Calculated properties

DFT-r2SCAN predicts that SnGe7P16 (P2/m) has a volume of 23.0 Å³/atom. rev-vdW-DF2 gives Au1 Ca1 Sn1 Zn2 (Fmm2) a volume of 22.0 Å³/atom. TASK predicts that Cd1 Mg3 S3 Se1 (Cm) has a direction-averaged hole mass m_h (harmonic mean) of 0.769 m₀. BEEF-vdW predicts that Ti replacing Co in Co1 Ga1 Mn2 (F-43m) (12.5% Ti) (remark: doubtful) has a near-Fermi-level density of states (DOS, window half-width ≈ 0.4 eV) of 0.898 states/eV per atom, a DOS spin polarization near E_F of -25.73 %, a total magnetic moment per cell of 57.58 μB and a maximum atom-resolved spin moment of 3.296 μB.